Computed values

At the DFT-r2SCAN level, CuGeNO (Pmc2₁) shows a m_e* of 0.52 m_0.
At the SOGGA level, rhombohedral Al₄C₃ (R3̄m) (applied [0001]–[112̄0] shear of +3.38%) (remark: doubtful) shows a m_e* of 0.35 m_0.
At the r2SCAN+rVV10 level, CsK₂GaBr₄ (Cmcm) shows a m_e* of 1.80 m_0.
At the r2SCAN+rVV10 level, Rb₄CuAuP₂ (C2/m) shows a m_e* of 0.40 m_0.